First-principles data

Task: estimate the TM result for trigonal Se2Sr3Te (P-3m1, No. 164).
Answer: volume of the unit cell 194.4 Å³ and number of atoms in the cell 6

Task: estimate the PBE result for trigonal HfN6W5 (P-31m, No. 162).
Answer: unit cell volume (Z = 1) 125.5 Å³

Q: What does PBEsol give for tetragonal CoNiTi2 (P4/mmm, No. 123)?
A: The volume of the conventional unit cell is 51.60 Å³, the number of atoms in the cell is 4 and the volume per atom is 12.90 Å³.

Task: estimate the rev-vdW-DF2 result for trigonal H2NiO2 (P-3m1, No. 164).
Answer: conventional cell volume (5 atoms) 38.02 Å³ and volume per atom 7.605 Å³